We ran r²SCAN on RhEuSi [P4/nmm] and found that its unit cell volume (Z = 2) is 122.2 Å³.